First-principles data

With MACE-MPA-0 (machine-learned potential), we obtain for monoclinic NbTaK6Se16 (space group C2, #5) a cell volume V of 1517 Å³ and a number of formula units Z of 2.